1. F4InSn (space group #2): DFT (r2SCAN) (remark: has imaginary modes) frequency of the most unstable phonon mode -79 cm⁻¹, highest lattice vibrational frequency 564 cm⁻¹, highest LO phonon frequency at Γ 564 cm⁻¹
2. B6Ba8N12Sr (space group #221): DFT (r2SCAN) (remark: has imaginary modes) frequency of the most unstable phonon mode -14 cm⁻¹, highest lattice vibrational frequency 1746 cm⁻¹, highest LO phonon frequency at Γ 1726 cm⁻¹
3. Br9CsRb2Sb2 (space group #164): r2SCAN+rVV10 (remark: has imaginary modes) frequency of the most unstable phonon mode -24 cm⁻¹, highest lattice vibrational frequency 216 cm⁻¹
4. Hf2Rh (space group #227): DFT (r2SCAN) (remark: has imaginary modes) frequency of the most unstable phonon mode -22 cm⁻¹, highest lattice vibrational frequency 167 cm⁻¹
5. BaCuS3Sm (space group #63): DFT (r2SCAN) (remark: has imaginary modes) frequency of the most unstable phonon mode -11 cm⁻¹, highest lattice vibrational frequency 320 cm⁻¹
6. LaCrF6 (space group Fm-3m): r2SCAN+U (remark: has imaginary modes) frequency of the most unstable phonon mode -26 cm⁻¹, highest lattice vibrational frequency 645 cm⁻¹, highest LO phonon frequency at Γ 633 cm⁻¹
7. Ba2F6Mg (space group #139): DFT (r2SCAN) (remark: has imaginary modes) frequency of the most unstable phonon mode -51 cm⁻¹, highest lattice vibrational frequency 593 cm⁻¹, highest LO phonon frequency at Γ 593 cm⁻¹
8. As2BaFeO8 (space group #12): r2SCAN+U (remark: has imaginary modes) frequency of the most unstable phonon mode -78 cm⁻¹, highest lattice vibrational frequency 893 cm⁻¹, highest LO phonon frequency at Γ 893 cm⁻¹
9. F8Pd2Y (space group #12): DFT (r2SCAN) (remark: has imaginary modes) frequency of the most unstable phonon mode -142 cm⁻¹